Q: What does r2SCAN+U give for wolframite-type MnMoO₄?
A: The enthalpy of formation is -2.07 eV/atom.
Experimentally, MnMoO4 (C2/m) has a formation enthalpy of -1192 kJ/mol (298 K).

Q: What does DFT-r2SCAN give for SrHfN₂ in P4/nmm, No. 129?
A: The modulus of elasticity in shear is 47 GPa and the E is 126 GPa.

Q: What does r2SCAN+SOC give for ZrCo4Al in F-43m?
A: The orbital moment μ_L of Zr for spins parallel to the a axis is -0.013 Bohr magnetons and the orbital moment μ_L of Co for spins parallel to the a axis is 0.073 Bohr magnetons.

Task: estimate the HSE06+SOC result for holes in Cu2InBS4 in I-4.
Answer: peak τ-scaled power factor σS²/τ at 300 K 41 ×10¹⁰ W/(m K² s), peak τ-scaled power factor σS²/τ at 600 K 69 ×10¹⁰ W/(m K² s) and peak τ-scaled power factor σS²/τ at 900 K 78 ×10¹⁰ W/(m K² s)

Task: estimate the r2SCAN+rVV10 result for Fm-3m Al(110) on Pnnm RuSb2(010), fit 3 (remark: this method failed a lab check: work of separation).
Answer: work of separation per unit area 1.72 J/m²

Task: estimate the DFT-r2SCAN result for a carbon dopant on a phosphorus site next to a cadmium dopant on an indium site in zinc-blende InP in F4̄3m, No. 216 (remark: C_P–Cd_In can rearrange into a lower defect).
Answer: (-/2-) double acceptor level above the valence band 0.33 eV

Task: estimate the DFT-r2SCAN result for PtCu₂Au₂ in Cmmm, No. 65.
Answer: Re(ε) at 633 nm -8.1 and absorptive part ε_2 of the complex permittivity for 633 nm light 17

Q: What does WC give for NbPd₆Ga in P4/mmm, No. 123 (in the unit cell of NbNi₆Ga)?
A: The electronic density of states near the Fermi level (within about 0.2 eV) is 0.175 states/eV per atom.

Q: What does r2SCAN+rVV10 give for S₅₆Ge₄₄ glass (remark: a learned potential made the glass)?
A: The ε_∞ is 7.07 and the ε(0) is 13.5.

Q: What does DFT-r2SCAN give for Rh₄CuAl₅ in P4/mmm, No. 123?
A: The average Bader volume per Rh atom is 21.7 Å³, the average Bader volume per Cu atom is 17.3 Å³ and the average Bader volume per Al atom is 5.5 Å³.

Q: What does DFT-r2SCAN give for ZnF₃ in R3̄c, No. 167 (calculated at 300 K) (remark: metallic, and in good metals electrons carry most of the heat; the lattice part leaves out scattering by electrons, so may be too high)?
A: The κ_ph is 5.4 W/(m K), the isotope-pure lattice thermal conductivity (LTC) is 5.4 W/(m K), the phonon thermal conductivity for a grain size of 100 nm is 4.4 W/(m K), the thermal diffusivity due to phonons is 1.8 mm²/s, the volumetric heat capacity at constant volume is 3.03 MJ/(m³ K) and the C_v-weighted anharmonic phonon linewidth as % of frequency is 4.9.

Q: What does r2SCAN+rVV10, against HSE06's band edges give for the phosphorus interstitial in galena (PbS)?
A: The defect acceptor level above the valence band edge is 0.33 eV and the min(E_T − E_V, E_C − E_T) for the deepest defect level is 0.33 eV.

Task: estimate the DFT-PBEsol result for trigonal Ti₂C in R3̄m, No. 166.
Answer: elastic stiffness constant C13 68.28 GPa, elastic stiffness constant C33 228.9 GPa, elastic stiffness constant C44 54.17 GPa, Poisson's ratio (Hill) 0.263, polycrystalline P-wave velocity 7.363 km s⁻¹ and polycrystalline shear wave velocity 4.173 km s⁻¹

Task: estimate the HSE06+D3(BJ) result for Ti₂CCl₂ in P3̄m1, No. 164.
Answer: enthalpy of formation -1.58 eV/atom

Task: estimate the MACE-MPA-0 (machine-learned potential) result for CaCdBi₂S₄Br₂ in C2/m, No. 12.
Answer: G_H 16.15 GPa, aggregate Young's modulus Y (VRH) 41.52 GPa, highest Γ-point phonon frequency of the simulation cell 310.8 1/cm, excess enthalpy over a mechanical mixture of C2/m CaBiS₂Br and C2/m CdBiS₂Br -12.47 meV atom⁻¹, Poisson's ratio (Hill) 0.285 and polycrystalline P-wave velocity 3.203 km s⁻¹

Task: estimate the r2SCAN+U result for AgCuCo₂F₈ in Cmmm, No. 65 (remark: has imaginary modes).
Answer: frequency of the most unstable phonon mode -57 1/cm

Task: estimate the DFT-r2SCAN result for Au₂Ge in Pbcn, No. 60.
Answer: density of states at the Fermi level with spin-orbit coupling 0.33 per eV per atom

Task: estimate the DFT-r2SCAN result for Pd₆Cu₅Si in Cmmm, No. 65.
Answer: absorption cross section per unit volume of a small sphere in water from 400 to 700 nm 21 μm²/μm³ and absorption cross section per unit volume of a small sphere in water from 700 to 1350 nm 4.5 μm²/μm³

Task: estimate the r2SCAN+U result for Ba₂VO₄ in P2₁/c, No. 14 (calculated at 300 K).
Answer: volumetric heat capacity at constant volume 2.00 MJ/(m³ K)

Task: estimate the DFT-r2SCAN result for Ca2SnBiN in P4/mmm.
Answer: modulus of elasticity in shear 33.8 GPa, E 85.7 GPa, Poisson's ratio 0.27, mass per unit volume 6.08 g/cm^3, bulk modulus 61.8 GPa and A_U 0.06

Q: What does DFT-PBEsol give for AgPdPb8 in C222?
A: The cell volume per atom is 27.4 A^3/atom.

Q: What does DFT-HSE06 give for a cobalt dopant on an iron site in FePt₂Ni in P4/mmm, No. 123 (dopant: Co, 25%)?
A: The electronic density of states near the Fermi level (within about 0.4 eV) is 0.255 states/eV per atom, the spin polarization around the Fermi energy is -18.50 %, the total spin moment per cell is 20.7 Bohr magnetons and the maximum local spin moment is 3.709 Bohr magnetons.

Task: estimate the DFT-r2SCAN result for CaLaPdGe₂ in C2/m, No. 12.
Answer: average Bader volume per Ca atom 14.9 Å³, average Bader volume per La atom 22.8 Å³, average Bader volume per Pd atom 24.6 Å³ and average Bader volume per Ge atom 28.1 Å³

Q: What does Stillinger-Weber (force field) give for ordered Hg₀.₃₇₅Zn₀.₆₂₅S₀.₇₅Se₀.₂₅ in P3m1, No. 156?
A: The cell volume per atom is 22.3 A^3/atom.